Computed values

r2SCAN+rVV10 with HSE06 band edges gives a Cd-on-Te antisite (Cd_Te) in MgCd₄Te₅ (space group R3m, no. 160) (site 3a at 0 0 0.75, in the growth that favours it most) (remark: further charges may be stable) a formation energy with Fermi level at valence band top (charge +2) of 0.34 eV, a formation energy with Fermi level at valence band top (charge +1) of 1.22 eV, a formation energy with Fermi level at valence band top (charge 0) of 2.00 eV, a formation energy with Fermi level at valence band top (charge -1) of 3.64 eV and a formation energy with Fermi level at valence band top (charge -2) of 5.61 eV.
r2SCAN+rVV10 with HSE06 band edges gives interstitial O (Oᵢ) in SnB₂O₃F₂ (space group P31m, no. 157) (in the growth that favours it most) (remark: further charges may be stable) a formation energy with Fermi level at valence band top (charge -1) of 5.14 eV.